DFT results

When a (11-20)-oriented Zn3Hg2SeTe4 surface (R3m, rhombohedral) (4.4 Å film) is calculated with PBEsol, the specific surface energy is 0.2 J m⁻². When a (101)-oriented zircon-type YAsO4 surface (I41/amd, tetragonal) (Y-terminated, with 2 O beneath) is calculated with r2SCAN, the specific surface energy is 1.2 J m⁻². We ran r2SCAN+U+rVV10 on the (010) surface of Ba4CaCu2O6(CO3) (Amm2) and found that its specific surface energy is 1.0 J m⁻². We ran r2SCAN on the (111) surface of Li2CuSn (Fm-3m) (remark: perhaps lowered by a distortion) and found that its specific surface energy is 0.5 J m⁻². We ran r2SCAN on a (100)-oriented B1 ZrN surface (ZrN-terminated, with ZrN beneath) and found that its specific surface energy is 1.6 J m⁻². When the (010) surface of coesite (SiO2) (C2/c) is calculated with r2SCAN, the specific surface energy is 1.5 J m⁻². In the lab, SiO2 (amorphous) shows a mean surface energy of 0.259 J/m² (296 K, surface enthalpy, dried precipitated silica gel, heat of solution calorimetry). We ran r2SCAN on the (100) surface of Mg3GaN (Pm-3m) and found that its specific surface energy is 0.9 J m⁻². When a (11-20)-oriented InMg2N surface (P63/mmc, hexagonal) (8.0 Å film) is calculated with PET-OMAD-S (machine-learned potential), the specific surface energy is 1.2 J m⁻². When a (110)-oriented VLiSi2O6 pyroxene surface (12.5 Å film) is calculated with CHGNet 0.3.0 (machine-learned potential), the specific surface energy is 0.5 J m⁻². When a (102)-oriented Ir2RuMn3Si3 surface (Amm2, orthorhombic) is calculated with r2SCAN, the specific surface energy is 1.8 J m⁻². We ran r2SCAN on a (101)-oriented AlInZnTe4 surface (I-4, tetragonal) and found that its specific surface energy is 0.4 J m⁻². We ran r2SCAN on a (110)-oriented Co2MgSi surface (P4/mmm, tetragonal) (Co2MgSi-terminated, with Co2MgSi beneath) and found that its specific surface energy is 1.7 J m⁻². When the (100) surface of Sn3Se4 (C2/m) (ending in half a plane of Sn over 2 Se) is calculated with r2SCAN+rVV10, the specific surface energy is 0.3 J m⁻². When a (10-10)-oriented SnInBr3 surface (R-3, rhombohedral) (8.9 Å film) is calculated with r2SCAN (remark: doubtful: it includes the strain energy of another functional's geometry), the specific surface energy is 0.1 J m⁻². When the (001) surface of Fe4Al3Ge (P4/mmm) is calculated with r2SCAN, the specific surface energy is 1.3 J m⁻². We ran r2SCAN on a (101)-oriented tetragonal WMgSr2O6 surface and found that its specific surface energy is 1.4 J m⁻². We ran r2SCAN on a (011)-oriented orthorhombic-I HfO2 surface and found that its specific surface energy is 1.7 J m⁻². When a (0001)-oriented W2ZnLa2Ba2O12 surface (R-3, rhombohedral) (Ba-terminated, with 3 O beneath) is calculated with r2SCAN, the specific surface energy is 0.5 J m⁻². We ran r2SCAN on the (100) surface of Heusler LuNi2Sn (Fm-3m) (ending in half a plane of Ni over LuSn) and found that its specific surface energy is 1.7 J m⁻². When a (10-11)-oriented Co8AgLi7C32O32 surface (R3m, rhombohedral) (no spin) is calculated with r2SCAN, the specific surface energy is 0.2 J m⁻². When a (10-10)-oriented Ti2CrSr3O9 surface (P-3m1, trigonal) (terminated by a half layer of O, with SrTiO beneath) is calculated with r2SCAN, the specific surface energy is 1.2 J m⁻². We ran r2SCAN on a (001)-oriented HgCu2GeSeS3 surface (Cm, monoclinic) and found that its specific surface energy is 0.3 J m⁻². We ran r2SCAN on a (100)-oriented TiSrF6 surface (Fm-3m, cubic) and found that its specific surface energy is 0.3 J m⁻². We ran r2SCAN on a (100)-oriented GdNaSi2N4 surface (I-4, tetragonal) and found that its specific surface energy is 1.8 J m⁻².